{"compound": "Mg4Rh2Bi5", "space_group": "P2/m", "method": "r²SCAN", "Re εr at 633 nm wavelength": -12, "imaginary part of the relative permittivity at 633 nm": 17}
{"compound": "Ni3AlSi", "space_group": "C2/m", "method": "r²SCAN", "Re εr at 633 nm wavelength": -3.5, "imaginary part of the relative permittivity at 633 nm": 13}